First-principles data

With PBE, we obtain for HfVO4 (space group I-4m2) a unit cell volume (Z = 2) of 152.0 Å³.
With SevenNet-l3i5+D3(BJ) (machine-learned potential), we obtain for In2Ga4PBi5 (space group P3m1) a volume of the unit cell of 380.8 Å³, a number of atoms in the cell of 12 and a volume per atom of 31.74 Å³.